DFT (PBEsol) predicts that HgAlSI in P3m1, No. 156 (remark: doubtful: it relaxed to a cell whose proportions differ from the given one's by over 8%) has a unit-cell volume (Z = 1) of 114.9 Å³. PET-OMat-S (machine-learned potential) predicts that YMnC₂ in P6₃/mmc, No. 194 has a unit cell volume of 93.66 Å³ and a number of formula units Z of 2. r2SCAN meta-GGA predicts that Ti2CoRuSi2 in R3m has a unit cell volume (hexagonal axes) of 278.2 Å³ and a number of formula units Z of 3. vdW-DF-cx gives Pb₅SnTe₆ in P3̄m1, No. 164 a unit-cell volume of 401.0 Å³ and a number of atoms in the cell of 12. r2SCAN meta-GGA gives BiO(PO4) in C2/c a conventional cell volume of 384.2 Å³ and a number of atoms in the cell of 28. DFT (PBEsol) predicts that ordered In₀.₈Ga₀.₂N in I4/m, No. 87 has a volume of the conventional unit cell of 239.6 Å³, a number of atoms in the cell of 20 and a volume per atom of 11.98 Å³. r2SCAN meta-GGA predicts that LaPt₂Au₃ in Imm2, No. 44 has a unit cell volume of 233.0 Å³, a number of formula units Z of 2 and a volume per atom of 19.42 Å³. r2SCAN meta-GGA predicts that Ba₈Sr₆Pt in R3̄, No. 148 has a unit cell volume (hexagonal axes, Z = 3) of 2683 Å³. r2SCAN meta-GGA predicts that Zr₅Nb₃Cd₂Al₄ in Pm, No. 6 has a volume of the conventional unit cell of 267.4 Å³ and a number of atoms in the cell of 14. PET-OMat-S (machine-learned potential) predicts that La₂Ni₄Si₃Ge in Amm2, No. 38 has a cell volume V of 332.7 Å³ and a number of formula units Z of 2. N12 predicts that ordered InAs₀.₇₅P₀.₂₅ in Cm, No. 8 has a unit cell volume of 435.8 Å³ and a number of atoms in the cell of 16. r2SCAN meta-GGA predicts that Ga₃AlO₆ in Pna2₁, No. 33 has a cell volume of 394.4 Å³, a number of formula units Z of 4 and a volume per atom of 9.860 Å³. r2SCAN meta-GGA gives Ba3P2O2S6 in P-3m1 a volume of the conventional unit cell of 320.6 Å³, a number of formula units Z of 1 and a volume per atom of 24.66 Å³. r2SCAN meta-GGA gives Ba3SrCa2Pd3Ag3 in C2 a cell volume V (Z = 2) of 715.7 Å³. HSE06 hybrid DFT predicts that BaLaBiZrO₆ in R3, No. 146 has a volume of the conventional unit cell (hexagonal axes) of 501.7 Å³ and a number of formula units Z of 3. r2SCAN+rVV10 predicts that PdAlTe2 in R-3m has a conventional cell volume (hexagonal axes, 24 atoms) of 614.2 Å³. r2SCAN meta-GGA gives Mg₂Ir₄AlSi₃ in P4̄m2, No. 115 a unit cell volume of 159.2 Å³, a number of formula units Z of 1 and a volume per atom of 15.92 Å³. r2SCAN meta-GGA predicts that GePb₃C₃Sn in Cm, No. 8 has a cell volume (16 atoms) of 332.8 Å³ and a volume per atom of 20.80 Å³. SevenNet-l3i5 (machine-learned potential) predicts that Ba₃Mg₂As₄ in C2/m, No. 12 has a volume of the conventional unit cell of 546.8 Å³ and a number of atoms in the cell of 18. r2SCAN meta-GGA gives Ca₂Mn₃Nb₂O₁₂ in R3, No. 146 a unit cell volume (hexagonal axes) of 678.9 Å³ and a number of atoms in the cell of 57. DFT (PBE) predicts that PbGeBi₂ in P3m1, No. 156 has a conventional cell volume (Z = 1) of 140.9 Å³ and a volume per atom of 35.22 Å³. PET-OMat-S (machine-learned potential) gives Y₃In₃Se₅S in Cm, No. 8 a unit cell volume of 688.7 Å³, a number of atoms in the cell of 24 and a volume per atom of 28.70 Å³. r2SCAN+rVV10 predicts that BaNd₂S₄ in Pnma, No. 62 has a volume of the unit cell (28 atoms) of 749.8 Å³ and a volume per atom of 26.78 Å³. r2SCAN meta-GGA gives AuCuS in Cmcm, No. 63 a volume of the conventional unit cell (12 atoms) of 222.5 Å³.